First-principles data

1. rutile TiO2 [P42/mnm]: PET-OMat-S (machine-learned potential) unit cell volume (Z = 2) 64.21 Å³, volume per atom 10.70 Å³
2. monoclinic bismuth palladium indium sulfide BiPdIn2S6 [P2_1/m, #11]: r2SCAN+rVV10 unit cell volume (Z = 2) 494.0 Å³
3. cubic calcium palladium silicide CaPdSi [P2_13, #198]: r²SCAN unit cell volume (Z = 4) 256.2 Å³
4. trigonal Mg4Sn2S3Te3 [P3m1, #156]: r²SCAN unit cell volume (12 atoms) 287.7 Å³
5. trigonal intermetallic Pt2Al3 [P-3m1, #164]: EAM (force field) unit cell volume (5 atoms) 82.02 Å³, volume per atom 16.40 Å³
6. tetragonal europium zinc bromide EuZnBr4 [I4_1/a, #88]: PBE+U unit cell volume (24 atoms) 744.5 Å³
7. orthorhombic lanthanum terbium nickel silicide LaTbNi2Si4 [Amm2, #38]: r²SCAN unit cell volume (16 atoms) 273.0 Å³
8. Mg6SbP2 [Immm]: r²SCAN unit cell volume (18 atoms) 411.1 Å³